r2SCAN+rVV10 gives MgBeS2 (P3m1) a conventional cell volume of 66.72 Å³ and a number of formula units Z of 1.